Crystal  Symmetry  System  Method  Highest power factor over relaxation time (300 K) [×10¹⁰ W/(m K² s)]  Highest power factor over relaxation time (600 K) [×10¹⁰ W/(m K² s)]  Highest power factor over relaxation time (900 K) [×10¹⁰ W/(m K² s)]
YScO2Te  P2_1/m, #11  conduction-band electrons  HSE06 + spin-orbit coupling  7.1  19  35